Calculated properties

- SnS/WTeS bilayer: HSE06 with r2SCAN's spin-orbit shift calculated band gap of the bottom layer 1.649 eV, calculated band gap of the top layer 2.126 eV